{"compound": "EuAu5", "space_group": "P6/mmm", "method": "DFT-r2SCAN", "total spin moment per formula unit [μB]": 7.06}
{"compound": "Tm2RuCd2", "space_group": "I4/mmm", "method": "DFT-r2SCAN", "remark": "4f moments left out", "magnetic moment [μB per formula unit]": 0.00}
{"compound": "RhCo3Ag2", "space_group": "Amm2", "method": "DFT-PBEsol", "remark": "another spin order may be lower", "total spin moment per formula unit [μB]": 5.93}
{"compound": "Hf3SiO8", "space_group": "P-43m", "method": "DFT-r2SCAN", "net moment per formula unit [μB]": 0.00}
{"compound": "A15 Nb3Al", "method": "DFT (LDA)", "net magnetic moment [μB/formula unit]": 0.00}
{"compound": "H4NiPdS2O10", "space_group": "P-1", "method": "DFT-PBE", "remark": "another spin order may be lower", "magnetic moment [μB/formula unit]": 2.00}
{"compound": "La2In2Te", "space_group": "P63/mmc", "method": "r2SCAN+rVV10", "total magnetic moment per formula unit [μB]": 0.00}
{"compound": "ThTcBr", "space_group": "R-3m", "method": "r2SCAN+rVV10", "magnetic moment [μB per formula unit]": 0.00}
{"compound": "LaCo2PaO6", "space_group": "R-3", "method": "r2SCAN+U", "M_tot per f.u. [μB]": 0.00}
{"compound": "BaMnO3", "space_group": "P-3m1", "method": "DFT-PBEsol", "remark": "not the ground state", "net moment [μB/formula unit]": 3.0}
{"compound": "CaMn3O4", "space_group": "Pmn21", "method": "DFT-r2SCAN", "net moment per formula unit [μB]": 0.00}
{"compound": "Co3Cu", "space_group": "I4/mmm", "method": "HSE03", "remark": "another spin order may be lower", "total spin moment [μB per formula unit]": 5.97}
{"compound": "Co4PdCu", "space_group": "P-6", "method": "DFT-r2SCAN", "remark": "another spin order may be lower", "total spin moment per formula unit [μB]": 7.86}
{"compound": "CsTl2VBr8", "space_group": "P2/m", "method": "r2SCAN+rVV10", "M_tot per f.u. [μB]": 0.00}
{"compound": "Pr7Ni8AlBi8", "space_group": "F-43m", "method": "DFT-HSE06", "remark": "4f moments left out", "net moment per formula unit [μB]": 0.00}
{"compound": "InV5O12", "space_group": "C2/c", "method": "r2SCAN+U", "M_tot per f.u. [μB]": 0.00}
{"compound": "Bi2MnFeO6", "space_group": "Cm", "method": "r2SCAN+U+rVV10", "M_tot [μB per formula unit]": 1.0}
{"compound": "CuHfF2", "space_group": "P1", "method": "DFT-r2SCAN", "remark": "the magnetic order is undecided", "M_tot [μB per formula unit]": 0.19}
{"compound": "CaFe2Si2", "space_group": "I4/mmm", "method": "DFT-r2SCAN", "magnetic moment [μB per formula unit]": 0.00}
{"compound": "Mg2Ti3O8", "space_group": "P4332", "method": "DFT-HSE06", "net magnetic moment [μB per formula unit]": 0.00}
{"compound": "LuMg2SbO6", "space_group": "R3", "method": "DFT-HSE06", "net magnetic moment [μB/formula unit]": 0.00}
{"compound": "SrCaPb", "space_group": "P63/mmc", "method": "DFT-r2SCAN", "M_tot per f.u. [μB]": 0.00}
{"compound": "CuV2Te2O10", "space_group": "P-1", "method": "r2SCAN+U", "total spin moment per formula unit [μB]": 0.00}
{"compound": "Hf3V11C12", "space_group": "R-3", "method": "DFT-r2SCAN", "magnetic moment [μB per formula unit]": 0.00}
{"compound": "MnNiPdS6", "space_group": "P312", "method": "r2SCAN+rVV10", "remark": "not the ground state", "magnetic moment [μB/formula unit]": 2.97}
{"compound": "BaZnB2O5", "space_group": "C2", "method": "DFT-r2SCAN", "total spin moment [μB per formula unit]": 0.00}
{"compound": "Ta4MoC4", "space_group": "P3m1", "method": "DFT-r2SCAN", "magnetic moment per formula unit [μB]": 0.00}
{"compound": "UPuFeIr", "space_group": "F-43m", "method": "DFT-r2SCAN", "total magnetic moment [μB per formula unit]": 3.30}
{"compound": "AlF3", "space_group": "Pm-3m", "method": "r2SCAN0", "net magnetic moment [μB per formula unit]": 0.00}
{"compound": "IrRh5Ni3", "space_group": "P31m", "method": "r2SCAN+rVV10", "remark": "another spin order may be lower", "magnetic moment [μB per formula unit]": 3.39}
{"compound": "Zr5Se8", "space_group": "Cm", "method": "r2SCAN+rVV10", "magnetic moment per formula unit [μB]": 0.00}
{"compound": "VRh2Zn", "space_group": "P4/mmm", "method": "DFT-r2SCAN", "M_tot per f.u. [μB]": 1.0}